HSE06 gives Sc$_3$Ir$_2$Cu(110) in P4/mmm (film 4.4 angstroms in thickness) (remark: doubtful: it includes the strain energy of another functional's geometry) a surface energy σ of 1.57 J/m^2.
r2SCAN gives the (111) surface of B2 MgAu in Pm-3m (ending in half a plane of Au over Mg) a surface energy σ of 1.06 J/m^2.
r2SCAN predicts that the (10-11) surface of Ti2V2AlC3 in P63/mmc has a surface energy σ of 2.41 J/m^2.
r²SCAN+rVV10 predicts that Sr$_2$ZnBiP(100) in P2$_1$/m (terminated by P over Sr) has a surface energy σ of 0.48 J/m^2.
r²SCAN+rVV10 gives Sn$_5$TeSe$_4$(110) in I4 (terminated by a half-occupied layer of SnTe over SnSe) a surface energy σ of 0.38 J/m^2.
r2SCAN predicts that SrCu$_2$AsSb(100) in P4/nmm (film 6.6 angstroms in thickness) has a surface energy σ of 0.71 J/m^2.
r2SCAN gives ZrVF$_6$(100) in Fm$\bar{3}$m a surface energy σ of 0.47 J/m^2.
r2SCAN gives VRu$_3$Ge$_2$(0001) in P$\bar{3}$m1 a surface energy σ of 1.06 J/m^2.
r²SCAN+SOC gives Ti$_4$SnBiN$_2$(11$\bar{2}$0) in P$\bar{6}$m2 (film 8.0 angstroms in thickness) a surface energy σ of 1.29 J/m^2.
r2SCAN predicts that GdNiO$_3$(121) in Pnma (terminated by O over 4 O and Gd) has a surface energy σ of 1.70 J/m^2.
r²SCAN+D4 gives the (110) surface of SrIn2I4 in C2/m (13.3 Å film) a surface energy σ of 0.21 J/m^2.
r2SCAN predicts that the (110) surface of Ca5Au2 in C2/c (ending in Ca over Au) has a surface energy σ of 0.68 J/m^2.
r²SCAN+rVV10 gives Hg$_3$In$_2$Se$_3$S$_3$(02$\bar{2}$1) in R3 a surface energy σ of 0.41 J/m^2.
r²SCAN+rVV10 gives the (110) surface of Hf3Mn2Pd in P4/mmm (6.7 Å film) (remark: doubtful: it includes the strain energy of another functional's geometry) a surface energy σ of 2.11 J/m^2.
r2SCAN gives Mn$_3$PdN antiperovskite(111) (terminated by a half-occupied layer of N over Mn$_3$Pd) a surface energy σ of 1.71 J/m^2.
r2SCAN gives the (101) surface of HfZrO4 in P-4m2 a surface energy σ of 1.29 J/m^2.
r2SCAN gives Y$_5$BeS$_4$(110) in I4/m a surface energy σ of 0.92 J/m^2.
r2SCAN gives Sr$_2$SnS$_5$(041) in P2$_1$2$_1$2 a surface energy σ of 0.44 J/m^2.
r2SCAN gives LiSmS$_2$(10$\bar{1}$4) in R$\bar{3}$m a surface energy σ of 0.50 J/m^2.
r2SCAN predicts that ScRhO$_3$(001) in P2$_1$/c (terminated by a half-occupied layer of O over Sc, Sc, 2 O, 2 O, 4 Rh, 2 O, 2 O, Sc, Sc and 4 O) has a surface energy σ of 2.08 J/m^2.
r2SCAN predicts that RbGd$_2$CuS$_4$(001) in Cmcm (terminated by a half-occupied layer of RbCuS over S) has a surface energy σ of 0.55 J/m^2.
r2SCAN gives GdCuZn$_2$Cr$_8$S$_{16}$(10$\bar{1}$7) in R3m (remark: may be polar) a surface energy σ of 0.83 J/m^2.
r2SCAN gives the (110) surface of BaCa2(CO3)2F2 in Cmcm (ending in O over C) a surface energy σ of 0.62 J/m^2.
r2SCAN predicts that the (111) facet of LuP3O9 (lutetium metaphosphate) in Cc, no. 9 (remark: may be polar) has a surface energy σ of 0.95 J/m^2.
r2SCAN predicts that the (211) surface of Ga2SiS in I-42d has a surface energy σ of 0.79 J/m^2.
r²SCAN+rVV10 predicts that BiSnSe$_2$Br(001) in Pnma has a surface energy σ of 0.15 J/m^2.
r²SCAN+rVV10 predicts that Pt$_4$AlTe$_4$Br$_3$(0001) in P$\bar{3}$m1 has a surface energy σ of 0.06 J/m^2.
r2SCAN gives KNiIn$_4$(112) in Cmcm (spin polarisation off) a surface energy σ of 0.56 J/m^2.
r2SCAN gives the (0001) surface of dhcp Pr in P63/mmc a surface energy σ of 0.85 J/m^2.
r²SCAN+rVV10 predicts that In$_4$AsP$_3$(100) in P$\bar{4}$3m (terminated by a half-occupied layer of P over 2 In) has a surface energy σ of 1.02 J/m^2.
r2SCAN predicts that Zr$_2$Ga(103) in I4/mcm has a surface energy σ of 1.97 J/m^2.
r2SCAN predicts that Ba$_3$CdTa$_2$O$_9$(10$\bar{1}$0) in P$\bar{3}$m1 (terminated by a half-occupied layer of BaCdO over 2 O) has a surface energy σ of 1.10 J/m^2.